First-principles data

With r2SCAN+U, we obtain for CsKVF7 (No. 59) a unit-cell volume of 350.2 Å³, a number of formula units Z of 2 and a volume per atom of 17.51 Å³.
With MACE-MPA-0 (machine-learned potential), we obtain for Pb2TiZrO6 (Fm-3m) a conventional cell volume of 546.0 Å³ and a number of atoms in the cell of 40.
Calculations on rock-salt magnesium monosulfide (No. 225) with PBEsol yield a conventional cell volume of 139.0 Å³ and a number of atoms in the cell of 8.
With PBEsol, we obtain for UNiSb2 (No. 129) a unit-cell volume of 164.2 Å³, a number of formula units Z of 2 and a volume per atom of 20.53 Å³.
With r2SCAN, we obtain for V10Re3Fe3Sb2 (No. 25) a unit cell volume of 268.0 Å³ and a number of atoms in the cell of 18.
With MACE-MPA-0 (machine-learned potential), we obtain for GeSiAs2O (No. 9) a cell volume (20 atoms) of 436.6 Å³.
With r2SCAN, we obtain for Mo4ZnGaC2 (No. 187) a cell volume V of 105.5 Å³, a number of atoms in the cell of 8 and a volume per atom of 13.19 Å³.
With rVV10, we obtain for Hf4Se2TeS5 (Cm) a volume of the conventional unit cell of 599.7 Å³ and a number of atoms in the cell of 24.
With PBEsol, we obtain for Ru3NiCu3 (No. 42) a cell volume V (Z = 4) of 341.9 Å³.
Calculations on Hg3Se2Te (Pmm2) with LDA yield a cell volume V (Z = 2) of 359.9 Å³ and a volume per atom of 29.99 Å³.
With SevenNet-l3i5 (machine-learned potential), we obtain for AlSiO3 (No. 162) a unit cell volume (10 atoms) of 113.0 Å³.
With PBE, we obtain for NaYF4 (sodium yttrium tetrafluoride) (No. 166) a unit cell volume (hexagonal axes, 18 atoms) of 258.8 Å³.